DFT results

Tl₄Ca₈MnTa₁₀NbO₃₉ (P1)
functional: r2SCAN+U
cell volume V: 894.0 Å³
number of atoms in the cell: 63
volume per atom: 14.19 Å³

Cs2CuHS2 (C2/m)
functional: r2SCAN+rVV10
volume of the conventional unit cell: 747.1 Å³
number of atoms in the cell: 24

HgZnSSe (R3m)
functional: GGA-PBEsol
unit cell volume (hexagonal axes): 858.8 Å³
number of formula units Z: 9
volume per atom: 23.85 Å³

La₃Ge₃Si₂ (Cmcm)
functional: r²SCAN
conventional cell volume: 774.7 Å³
number of formula units Z: 4
volume per atom: 24.21 Å³